{"compound": "YbIrIn5", "space_group": "P4/mmm", "method": "the free ion's multiplets", "free f ion's effective moment at 300 K [μB]": 0.00}
{"compound": "B4RuU", "space_group": "#65", "method": "the free ion's multiplets", "free f ion's effective moment at 300 K [μB]": 3.7}
{"compound": "BiSbSm2Y2", "space_group": "#107", "method": "the free ion's multiplets", "free f ion's effective moment at 300 K [μB]": 1.6}
{"compound": "double perovskite Ba2O6PrTa", "space_group": "#12", "method": "the free ion's multiplets", "free f ion's effective moment at 300 K [μB]": 3.6}